Compound & Space group & System & Method & Static permittivity, as AMSET was given it & Polar phonon's effective energy [meV] \\
\hline
Cu3TaTe4 & P-43m & temperature: 300, bands: hse06, carriers: holes, doping: 19 & phonons at Γ and the response to a field (r²SCAN+rVV10) & 9.1 & 17 \\